Simulation summary

At the r²SCAN+SOC level, Y4C3 in I-43d (remark: The undoped crystal's own electrons and holes change the coefficient by 10 μV/K or more up to 10¹⁸ per cm³ at 900 K, and the second set's often at heavier doping and lower temperature too. Those values hang on the gap, and on giving electrons and holes the same relaxation time. r2SCAN usually makes a gap too narrow. HSE06 gives these bands a gap of 1.13 eV) shows an undoped electrical conductivity over relaxation time at 600 K of 0.0032 ×10¹⁸ per Ω m s and an undoped electrical conductivity over relaxation time at 900 K of 0.075 ×10¹⁸ per Ω m s. According to r²SCAN+SOC, Zn7Mo in Fm-3m (remark: The undoped crystal's own electrons and holes change the coefficient by 10 μV/K or more up to 10²¹ per cm³ at 300 K, up to 10²¹ at 600 K and up to 10²¹ at 900 K, and the second set's often at heavier doping and lower temperature too. Those values hang on the overlap, and on giving electrons and holes the same relaxation time. HSE06 gives these bands no gap) has an undoped electrical conductivity over relaxation time at room temperature of 390 ×10¹⁸ per Ω m s, an undoped electrical conductivity over relaxation time at 600 K of 390 ×10¹⁸ per Ω m s and an undoped electrical conductivity over relaxation time at 900 K of 390 ×10¹⁸ per Ω m s. According to r²SCAN+SOC, Ba2GeTe2S2 in P21/m (remark: The undoped crystal's own electrons and holes change the coefficient by 10 μV/K or more up to 10¹⁸ per cm³ at 900 K, and the second set's often at heavier doping and lower temperature too. Those values hang on the gap, and on giving electrons and holes the same relaxation time. r2SCAN usually makes a gap too narrow. HSE06 gives these bands a gap of 1.49 eV) has an undoped electrical conductivity over relaxation time at 600 K of 0.00012 ×10¹⁸ per Ω m s and an undoped electrical conductivity over relaxation time at 900 K of 0.0075 ×10¹⁸ per Ω m s. At the r²SCAN+SOC level, MgZn7O8 in P3m1 shows an undoped electrical conductivity over relaxation time at 900 K of 0.00069 ×10¹⁸ per Ω m s. According to r²SCAN+SOC, Al2BaGe2 in Pnma (remark: The undoped crystal's own electrons and holes change the coefficient by 10 μV/K or more up to 10²⁰ per cm³ at 300 K, up to 10²⁰ at 600 K and up to 10²⁰ at 900 K, and the second set's often at heavier doping and lower temperature too. Those values, of which some even have their sign reversed, hang on the overlap, and on giving electrons and holes the same relaxation time. r2SCAN can close a real gap. HSE06 gives these bands no gap) has an undoped conductivity σ along lattice vector a divided by scattering time τ at room temperature of 8.8 ×10¹⁸ per Ω m s, an undoped conductivity σ along lattice vector a divided by scattering time τ at 600 K of 11 ×10¹⁸ per Ω m s, an undoped conductivity σ along lattice vector a divided by scattering time τ at 900 K of 13 ×10¹⁸ per Ω m s, an undoped electrical conductivity over relaxation time along the b axis at room temperature of 19 ×10¹⁸ per Ω m s, an undoped electrical conductivity over relaxation time along the b axis at 600 K of 24 ×10¹⁸ per Ω m s and an undoped electrical conductivity over relaxation time along the b axis at 900 K of 32 ×10¹⁸ per Ω m s. At the r²SCAN+SOC level, dicesium trisulfide (Cs2S3) in Cmc21 (remark: The undoped crystal's own electrons and holes change the coefficient by 10 μV/K or more up to 10¹⁸ per cm³ at 900 K, and the second set's often at heavier doping and lower temperature too. Those values hang on the gap, and on giving electrons and holes the same relaxation time. r2SCAN usually makes a gap too narrow. HSE06 gives these bands a gap of 2.41 eV; The holes are so heavy that they may hop rather than move in bands, which the calculation assumes) shows an undoped conductivity σ along lattice vector a divided by scattering time τ at 900 K of 0.00096 ×10¹⁸ per Ω m s, an undoped electrical conductivity over relaxation time along the b axis at 900 K of 9.9e-05 ×10¹⁸ per Ω m s and a relaxation-time-normalized electrical conductivity of the undoped crystal parallel to the c axis at 900 K of 0.00052 ×10¹⁸ per Ω m s.